Within DFT-PBEsol, HfPo [F4̄3m] is found to have a cell volume of 283.4 Å³ and a number of atoms in the cell of 8. CdSnSiO₅ [C2/c] was studied in optB88-vdW, where its cell volume (Z = 4) equals 400.5 Å³. EuMoCoP₂ (europium molybdenum cobalt phosphide) [I4̄m2] was studied in MACE-MPA-0 (machine-learned potential), where its cell volume equals 164.4 Å³ and its number of atoms in the cell equals 10. Within DFT (r2SCAN), the V-Mo-Ir compound V₄MoIr₅ [P4/mmm] is found to have a cell volume of 138.5 Å³ and a number of formula units Z of 1. the W-Mo compound WMo₂ [Fmmm] was studied in EAM (force field), where its cell volume (Z = 4) equals 189.1 Å³. Within DFT-PBEsol, C54 TiGe₂ is found to have a cell volume of 371.9 Å³, a number of formula units Z of 8 and a volume per atom of 15.50 Å³. Within hybrid DFT (HSE06), chalcopyrite LiGaSe₂ is found to have a cell volume (Z = 4) of 374.6 Å³. Within PET-MAD-S 1.6 (machine-learned potential), Zr₃TaSi₂ (zirconium tantalum silicide) [Fmm2] is found to have a cell volume of 442.3 Å³ and a number of formula units Z of 4. Within optB86b-vdW, TeIBr [Pnma] is found to have a cell volume of 420.4 Å³ and a number of formula units Z of 4. double perovskite Ba₂DySbO₆ was studied in DFT (r2SCAN), where its cell volume equals 600.0 Å³ and its number of atoms in the cell equals 40. Within DFT (LDA), the Ir-Co-Al compound IrCoAl₂ [Fm3̄m] is found to have a cell volume (16 atoms) of 195.5 Å³. Heusler ScNi₂Al was studied in DFT (r2SCAN), where its cell volume (Z = 4) equals 216.8 Å³. Mg₄Se₃O [Pm3̄m] was studied in DFT-PBEsol, where its cell volume equals 143.7 Å³ and its number of formula units Z equals 1. In₆GaP₆Sb [R3m] was studied in DFT (r2SCAN), where its cell volume (hexagonal axes) equals 1100 Å³ and its number of formula units Z equals 3. Within PET-OMAD-S (machine-learned potential), the Ir-Au compound Ir₂Au [I4/mmm] is found to have a cell volume of 90.30 Å³, a number of atoms in the cell of 6 and a volume per atom of 15.05 Å³. Within DFT-PBEsol, the Ta-W compound TaW₅ [C2/m] is found to have a cell volume of 191.4 Å³, a number of atoms in the cell of 12 and a volume per atom of 15.95 Å³. Within DFT (r2SCAN), Cs₂BaI₄ (cesium barium iodide) [R3̄] is found to have a cell volume (hexagonal axes, 63 atoms) of 3398 Å³ and a volume per atom of 53.94 Å³. FeB-type HfSi was studied in PET-OMat-S (machine-learned potential), where its cell volume (8 atoms) equals 137.4 Å³ and its volume per atom equals 17.18 Å³. Within vdW-DF-C09, Re₃MoO₁₂ (rhenium molybdenum oxide) [P4/mmm] is found to have a cell volume of 212.9 Å³ and a number of formula units Z of 1. YAlO₃ (yttrium aluminum oxide) [Imma] was studied in DFT (r2SCAN), where its cell volume (20 atoms) equals 202.4 Å³. Hf3ZrO [Pm-3m] was studied in vdW-DF3-opt1, where its cell volume (Z = 1) equals 88.80 Å³ and its volume per atom equals 17.76 Å³. Within DFT-PBE, AgDyS₂ (silver dysprosium sulfide) [R3̄m] is found to have a cell volume (hexagonal axes, 12 atoms) of 257.1 Å³. InGaZrSn₄O₁₃ [C2/m] was studied in hybrid DFT (HSE06), where its cell volume equals 1002 Å³ and its number of atoms in the cell equals 80. Within PBE+D3(BJ), CuAl₂SnO₆ (copper aluminum tin oxide) [P3̄m1] is found to have a cell volume (Z = 1) of 110.6 Å³.